DFT (r2SCAN) gives the (01-12) surface of Ba8Bi10O27 in R-3 (ending in O over O and BaBi and, on the other side, ending in 2 O over BaBi) a mean tensile surface stress τ (in-plane average) of 0.7 N/m.